DFT results

## trigonal CdZn₂SeTe₂ in P3m1, trigonal
PET-OMAD-S (machine-learned potential) results
shear modulus (VRH average): 19.46 GPa
isotropic Young's modulus in the Voigt–Reuss–Hill (VRH) scheme: 51.38 GPa
elastic stiffness constant C11: 74.52 GPa
elastic stiffness constant C12: 33.03 GPa
elastic stiffness constant C13: 30.97 GPa
elastic stiffness constant C33: 90.21 GPa

## tetragonal Ti₃Cu₂Zn in P4/mmm, tetragonal
PET-OMat-S (machine-learned potential) results
shear modulus (VRH average): 42.04 GPa
isotropic Young's modulus in the Voigt–Reuss–Hill (VRH) scheme: 112.5 GPa
elastic stiffness constant C11: 142.9 GPa
elastic stiffness constant C12: 103.0 GPa
elastic stiffness constant C13: 104.2 GPa
elastic stiffness constant C33: 137.3 GPa

## monoclinic RbLiSrCl₄ in P2₁/m, monoclinic
r²SCAN+rVV10 results
mean atomic volume: 27 Å³/atom

## tetragonal CaAu₂Sn₇ in I4/mmm, tetragonal, under uniaxial strain of +2.25% in the [001] direction
SevenNet-l3i5 (machine-learned potential) results
mean atomic volume: 27 Å³/atom

## SiO₂/Y₂O₃-doped HfO₂ glass (11.3 mol% SiO₂ and 3.1 mol% Y₂O₃)
r²SCAN+rVV10 results
remark: a learned potential made the glass
density ρ: 8.455 g/cm³
E-modulus: 141.638 GPa
mean cation coordination number: 6.109
mean bond length: 2.086 Å
ΔE_form: -3.648 eV/atom

## Y3Rh4Zn in R-3m
r2SCAN results
reflectivity at 450 nm: 40 %
reflectivity at 550 nm: 46 %
reflectivity at 633 nm: 55 %
reflectivity at 650 nm: 56 %

## tetragonal LiCdHgGaTe₄ in I4̄, tetragonal
PET-MAD-S 1.6 (machine-learned potential) results
ΔE_f: -0.6 eV/atom

## cubic CdS(110)/orthorhombic Sr₃SiO(100) heterostructure
r²SCAN+rVV10 with HSE06 band edges results
valence band discontinuity ΔE_v (positive if higher in CdS): -1.73 eV
conduction band discontinuity ΔE_c (positive if higher in CdS): -0.31 eV